First-principles data

We ran DFT-PBEsol on Ag2Br3 (R-3c) and found that its unit cell volume (hexagonal axes) is 756.1 Å³ and its number of formula units Z is 6.
We ran r2SCAN+U on NaNpP2O7 (C2) and found that its unit cell volume (22 atoms) is 309.8 Å³.
When Ba3Sr4(BO3)3F5 (P63mc) is calculated with DFT-r2SCAN, the cell volume V is 703.2 Å³ and the number of formula units Z is 2.
We ran DFT (LDA) on GaInBN3 (P3m1) and found that its volume of the conventional unit cell is 63.18 Å³ and its number of formula units Z is 1.